{"formula": "SrHfCu4Al2", "sg": "P-6m2", "case": "Co substituting for Cu (CoCu) (7-fold site), substitution level 1/16", "xc": "HSE06", "density of states within about 0.4 eV of the Fermi level [states/eV per atom]": 0.402}
{"formula": "ordered Hg0.5Cd0.5S", "sg": "R3m", "xc": "HSE06 + spin-orbit coupling", "undoped Seebeck coefficient (600 K) [μV/K]": -662, "undoped Seebeck coefficient (900 K) [μV/K]": -418}